Computed values

Ca2Pt4CuAs3 in P-4m2 by r²SCAN → energy above hull 93 meV/atom, cohesive energy 4.69 eV/atom, states at Fermi level 0.43 per eV per atom, unenhanced Sommerfeld coefficient 10.1 mJ/(mol K²), density 10.25 g/cm³, formation energy with spin-orbit coupling -0.730 eV/atom
CuAl in Cm by r²SCAN → energy above hull 102 meV/atom, cohesive energy 3.88 eV/atom, states at Fermi level 0.23 per eV per atom, unenhanced Sommerfeld coefficient 1.06 mJ/(mol K²), density 5.70 g/cm³ [measured: CuAl (body-centered orthorhombic): density = 5.13 g/cm³]
La2Co4AlGe3 in P-4m2 by r²SCAN → energy above hull 131 meV/atom, cohesive energy 4.63 eV/atom, states at Fermi level 0.66 per eV per atom, unenhanced Sommerfeld coefficient 15.6 mJ/(mol K²), density 7.29 g/cm³
NbSn3SSe7 in P3m1 by PBEsol+DMFT → electronic heat capacity coefficient γ 9.46 mJ/(mol K²)